Simulation summary

cubic AlCuIrZr (P-43m) by DFT-r2SCAN => density of states within about 0.4 eV of the Fermi level 0.536 states/eV per atom, energy relative to the F-43m order 69.95 meV/atom
trigonal Hf6N2O (P-31m) by MS-B86bl => density of states within about 0.4 eV of the Fermi level 0.642 states/eV per atom
Rb2NaHgF6 (Fm-3m), In substituting for Hg, 1 in 4 by DFT-HSE06 (remark: doubtful: the average over energy may be far from the value at the Fermi level itself, and can even change the other way) => density of states within about 0.4 eV of the Fermi level 0.376 states/eV per atom
orthorhombic Sc4TeS2 (Cmcm), (010) plane strained biaxially by +1.5%, remaining dimensions unchanged by DFT-PBEsol => density of states within about 0.4 eV of the Fermi level 0.622 states/eV per atom, energy relative to the unstrained cell 5.228 meV/atom, mean in-plane stress, positive in tension 2.846 GPa
triclinic Al3Ga4Ag (P-1), neutral vacant Ga site (Va_Ga) (12-fold site), 32-atom host supercell by rVV10 => density of states within about 0.4 eV of the Fermi level 0.401 states/eV per atom
triclinic Zr6MgN (P-1), neutral Zr self-interstitial (Zr_i), 24-atom host supercell by DFT-r2SCAN => density of states within about 0.4 eV of the Fermi level 0.897 states/eV per atom
tetragonal CoTa2Ti2 (I4/mmm), neutral antisite Ti on the Co sublattice (Ti_Co), 25-atom host supercell by DFT-PBEsol (remark: doubtful: the average over energy may be far from the value at the Fermi level itself, and can even change the other way) => density of states within about 0.4 eV of the Fermi level 1.148 states/eV per atom
hexagonal MoMgF6 (P63/mmc) by DFT-PBEsol => density of states within about 0.4 eV of the Fermi level 0.420 states/eV per atom, spin polarisation near the Fermi level 86.04 %, largest spin moment on one atom 1.482 μB
Zr5CoSb3 (P63/mcm) by DFT (LDA) => density of states within about 0.4 eV of the Fermi level 0.738 states/eV per atom
In5SbTe9 (P31m) by mBEEF => density of states within about 0.4 eV of the Fermi level 0.234 states/eV per atom
Pt3Sn4 (R-3m), neutral Pt vacancy (next to 1 Pt and 7 Sn), 28-atom cell by MS1 => density of states within about 0.4 eV of the Fermi level 0.358 states/eV per atom
orthorhombic AlIrLa (Pnma), neutral vacant Ir site (Va_Ir), 24-atom host supercell by rMS-RPBEl => density of states within about 0.4 eV of the Fermi level 0.608 states/eV per atom